At the r2SCAN+rVV10 level, PbCeAg2Cl8 (space group P2/m) shows a m*$_{DOS}$ (electrons) of 35 m_0, a 300 K effective density of conduction-band states N$_{C}$ of 5.2e+21 cm⁻³, an energy separation between the two lowest conduction bands of 0.12 eV, an effective mass (holes) of 1.5 m_0, a m$_{dh}$* of 5.6 m_0 and a N$_{V}$ (300 K) of 3.3e+20 cm⁻³.

According to DFT-HSE06, layered antiperovskite Li7O2Br3 (space group I4/mmm) has an electronic dielectric constant of 3.26, an index of refraction (n) of 1.81, a birefringence of 0.001, a sub-gap reflectivity R of 0.082 and an α$_{e}$ of 17.1 Å³ per formula unit.